Calculated properties

Within DFT-HSE06, monoclinic FeSbTe (P21/c, #14) is found to have a unit-cell volume of 238.5 Å³, a number of formula units Z of 4 and a volume per atom of 19.88 Å³.

Within DFT-r2SCAN, orthorhombic Ta-W compound TaW5 (Cmmm, #65) is found to have a conventional cell volume (12 atoms) of 194.2 Å³.